Computed values

Formula  Symmetry  Case  Functional  Remark  net magnetization [Bohr magnetons per atom]
MgZr2O5  Cmcm  -  DFT (r2SCAN)  -  0.0
orthorhombic Fe5B6  Cmmm, #65  -  DFT (r2SCAN)  -  0.8
HgMn(SeO4)2  C2/m  -  r2SCAN+U  -  0.0
GdBrF  P63mc  -  r2SCAN+rVV10  the magnetic order is undecided  2.7
trigonal CrBaTlCl6  P-31c, #163  -  r2SCAN+U+rVV10  -  0.3
monoclinic lead(II) arsenate  P21/c, #14  -  DFT (r2SCAN)  -  0.0
Hg2CrAl3O8  R-3m  -  PBEsol+SOC  -  0.2
Rb3Pb2USe6  C2/m  -  r2SCAN+rVV10  -  0.0
trigonal CMn2  P-3m1, #164  lattice fixed to that of CV2  hybrid DFT (HSE06)  -  1.9
Sr3Fe2O6  R-3c  -  r2SCAN+U  -  0.0
tungsten aluminum boride MAB phase  -  -  DFT (r2SCAN)  -  0.0
TlGaO2  I-42d  -  r2SCAN+rVV10  -  0.0